Simulation summary

1. Na3O3SV (space group R3c, #161): DFT (r2SCAN) electron effective mass 7.50 m_e
2. YZrGa6 (space group P4/mmm): DFT (r2SCAN) colour CIELAB (L*) 84, colour CIELAB (a*) 1, colour CIELAB (b*) -3, colour CIELAB (C*) 3
3. NiO48Ru15Y16 (space group P-1, #2): DFT (r2SCAN) volume 11.4 Å³/atom
4. Rb3AgF7 (space group P4/mbm): DFT (r2SCAN) volume 18.0 Å³/atom
5. SrRh2P4 (space group I4/mmm): DFT (r2SCAN) permittivity at 633 nm (ε1) 4.1, permittivity at 633 nm (ε2) 11
6. GaN(110) (F-43m) on HfS3(001) (P21/m): r2SCAN+rVV10 work of separation 0.37 J/m², shortest distance across 2.92 Å, interface dipole 0.62 eV
7. AlScSi (space group Pnma, #62): DFT (r2SCAN) quadrupole coupling size (Al) 3.54 MHz, highest NQR line (Al) 0.992 MHz, field gradient Vzz (Si) 2.79 ×10²¹ V/m², field gradient's asymmetry (Si) 0.20
8. AgMg4Pd2Pt (space group R-3m, #166): DFT (r2SCAN) mean Bader basin volume (Mg) 5.5 Å³, mean Bader basin volume (Pd) 25.9 Å³, mean Bader basin volume (Pt) 30.1 Å³, mean Bader basin volume (Ag) 25.3 Å³
9. F6PbRh (space group R-3, #148): DFT (r2SCAN) lowest optical phonon at the zone centre (negative if imaginary) -94.64 cm⁻¹
10. Ge2O6Zr (space group P-31m, #162), temperature: 300: hybrid DFT (HSE06) lattice thermal conductivity in its best direction at 300 K by the Boltzmann equation in HSE06 17.65 W/(m K), mean lattice thermal conductivity with one isotope of each element at 300 K by the Boltzmann equation in HSE06 17.36 W/(m K), share of the heat-carrying phonons' scattering that is by four-phonon collisions at 300 K by the Boltzmann equation in HSE06 2.5 %, free path beyond which half of the heat is carried at 300 K by the Boltzmann equation in HSE06 53.3 nm, lattice thermal conductivity along a at 300 K by the Boltzmann equation in HSE06 17.65 W/(m K), lattice thermal conductivity along b at 300 K by the Boltzmann equation in HSE06 17.65 W/(m K)
11. C10H16Cu2I2NP (space group P-1): r2SCAN+rVV10 theoretical band gap 2.04 eV
12. Ga6NiRu5 (space group Immm, #71), recoil-free γ-ray resonance absorption by ruthenium-99: DFT (r2SCAN) mean isomer shift against Ru metal -0.60 mm/s
13. PbTe(110) (Fm-3m)/ZrO2(101) (P42/nmc) heterostructure, lattice match 3: r2SCAN+rVV10 with HSE06 band edges valence offset (film less substrate) 3.38 eV, conduction offset (film less substrate) -1.93 eV
14. CuZn15 (space group P-6m2, #187): DFT (r2SCAN) interband ε2 (3 eV) 14, interband ε2 (5 eV) 2.3
15. Ti2GaC(0001) (P63/mmc) on W(111) (Im-3m), lattice match 3: r2SCAN+rVV10 work of separation 4.31 J/m², shortest distance across 2.51 Å, contact potential 0.529 eV
16. Na2S2Zn (space group Ibam, #72), conduction electrons: HSE06 + spin-orbit coupling highest power factor over relaxation time (300 K) 2.1 ×10¹⁰ W/(m K² s), highest power factor over relaxation time (600 K) 5.8 ×10¹⁰ W/(m K² s), highest power factor over relaxation time (900 K) 10 ×10¹⁰ W/(m K² s)
17. Co4Ga5Mn (space group P4/mmm, #123): DFT (r2SCAN) rms displacement at 298 K (Mn, c) 0.070 Å, rms displacement at 298 K (Mn, perpendicular to c) 0.080 Å, rms displacement at 298 K (Co, c) 0.073 Å, rms displacement at 298 K (Co, perpendicular to c) 0.071 Å, rms displacement at 298 K (Ga, c) 0.068 Å, rms displacement at 298 K (Ga, perpendicular to c) 0.070 Å
18. AlCoFe6 (space group R-3m, #166): DFT (r2SCAN) bulk modulus 174 GPa
19. ordered Cd0.5Zn0.5Te (space group I-42d, #122), samarium on the cadmium site (Sm_Cd): hybrid DFT (HSE06) (remark: 4f levels left out) transition level above valence band (+1/0) 1.86 eV, transition level below conduction band (+1/0) 0.01 eV
20. YGa4AlP6 (space group P3m1): DFT (PBEsol) lowest optical phonon at the zone centre (negative if imaginary) -31.07 cm⁻¹
21. BeInAlSe4 (space group I-4): DFT (r2SCAN) lowest optical phonon at the zone centre (negative if imaginary) 80.23 cm⁻¹, mean electronic relative permittivity 6.063, long-wavelength refractive index (mean over directions) 2.462, birefringence (extraordinary less ordinary index) -0.033
22. Al16Ca6Ir7 (space group Fm-3m, #225): DFT (r2SCAN) field gradient Vzz (Ca) 4.22 ×10²¹ V/m², field gradient's asymmetry (Ca) 0.00, quadrupole coupling size (Ca) 4.16 MHz, highest NQR line (Ca) 0.891 MHz
23. BHf4N3 (space group Pm-3m, #221), isolated Ir impurity: DFT (r2SCAN) heat of solution of Ir 2.95 eV, heat of solution of Ir at saturation 4.96 eV, change of volume by one atom of Ir 18.4 Å³
24. YMg4Zn2 (space group P42/mnm): DFT (r2SCAN) electrons outside the atoms per formula unit 0.33
25. defect chalcopyrite ZnGa2Te4 (space group I-4), holes: r2SCAN + spin-orbit coupling Seebeck coefficient at 900 K (doping 1e+18 per cm³) 621 μV/K, Seebeck coefficient at 900 K (doping 1e+19 per cm³) 430 μV/K, Seebeck coefficient at 900 K (doping 1e+20 per cm³) 242 μV/K, Seebeck coefficient at 900 K (doping 1e+21 per cm³) 96 μV/K
26. Sr3AcSb2N (space group Immm): hybrid DFT (HSE06) theoretical least direct gap 1.08 eV, theoretical band gap with spin-orbit coupling 0.92 eV, theoretical least direct gap with spin-orbit coupling 1.05 eV
27. Ca3SnO(110) (Pm-3m) on HgCdTe2(100) (P-4m2) [zincblende (110)]: r2SCAN+rVV10 work of separation 1.54 J/m², shortest distance across 2.72 Å, interface dipole -2.13 eV
28. Br2HU (space group P63/mmc, #194): r2SCAN+rVV10 field gradient Vzz (H) -0.43 ×10²¹ V/m², field gradient's asymmetry (H) 0.09, quadrupole coupling size (H) 0.030 MHz, highest NQR line (H) 0.023 MHz, field gradient Vzz (Br) 3.00 ×10²¹ V/m², field gradient's asymmetry (Br) 0.03
29. LaPd3(100) (Pm-3m) on MoO3(100) (Pnma): r2SCAN+rVV10 shortest distance across 2.07 Å, interface dipole -3.56 eV
30. GeNTi2 (space group R-3m, #166), silicon on the germanium site (Si_Ge), 1 in 7: TM density of states within about 0.4 eV of the Fermi level 0.668 states/eV per atom
31. AgZn16Zr2 (space group R3m, #160): DFT (r2SCAN) absorption of a small sphere in water (400 to 700 nm) 9.7 μm²/μm³, absorption of a small sphere in water (700 to 1350 nm) 5.0 μm²/μm³
32. Na2AuAs (space group Cmcm): DFT (r2SCAN) electrons per atom (filled shells, Au 5d) 9.7, band centre from the valence band top (filled shells, Au 5d) -4.19 eV, electrons per atom (filled shells, As 4s) 1.7, band centre from the valence band top (filled shells, As 4s) -10.30 eV, electrons per atom (filled shells, As 4p) 4.4, band centre from the valence band top (filled shells, As 4p) -1.97 eV